Calculated properties

- Ga2Te5 in I4/m, +3.6% shear strain between [001] and [110]: r2SCAN static dielectric constant 21.6